KTl(CN)4 [Cmmm] was studied in r²SCAN, where its unit cell volume equals 938.0 Å³ and its number of formula units Z equals 4.
Within r²SCAN, orthorhombic ordered Sn0.125Si0.875 [Pmm2, no. 25] is found to have a unit cell volume (8 atoms) of 173.7 Å³.